DFT results

Within HSEsol, KPt2S3 (potassium platinum sulfide) (#166) is found to have a calculated least direct gap of 2.16 eV, a calculated band gap with spin-orbit coupling of 2.08 eV, a density of 6.41 g/cm³ and an energy above competing phases of -49 meV/atom. In the lab, KPt2S3 (phase not stated) shows a density of 6.44 g/cm³ (288 K).
Within G₀W₀@r2SCAN (with r2SCAN's spin-orbit coupling added), La3Au3Sb4 (lanthanum gold antimonide) (#220) is found to have a calculated least direct gap by G0W0 with spin-orbit coupling of 0.94 eV and a calculated excess of the least direct gap over the band gap by G0W0 with spin-orbit coupling of 0.16 eV.
Within HSE06, Mg2ZnN2 (magnesium zinc nitride) (#9) is found to have a formation energy of -0.47 eV per atom.
InB2P2As (#156) was studied in PBEsol, where its bulk modulus equals 95 GPa.